DFT results

compound & space group & functional & result \\
\hline
Li4NbAg3O8 & C2/m & revPBE & unit-cell volume 376.1 Å³; number of atoms in the cell 32 \\
AlPt$_{2}$Ta & P4/mmm & DFT-r2SCAN & unit-cell volume (4 atoms) 60.92 Å³ \\
Ge$_{2}$O$_{8}$SiSn & P-1 & DFT-PBEsol & cell volume V 116.0 Å³; number of formula units Z 1 \\
TaTi$_{5}$ & Amm2 & PET-OMat-S (machine-learned potential) & cell volume (12 atoms) 210.2 Å³; volume per atom 17.52 Å³ \\